{"formula": "Cs3PaNp2S6", "sg": "C2/m", "xc": "r2SCAN+rVV10", "Pa 6d partial density of states at the Fermi level per eV per Pa atom": 0.42, "Pa 5f partial density of states at the Fermi level per eV per Pa atom": 2.06, "Np 6d partial density of states at the Fermi level per eV per Np atom": 0.63, "Np 5f partial density of states at the Fermi level per eV per Np atom": 0.44, "S 3p partial density of states at the Fermi level per eV per S atom": 0.042}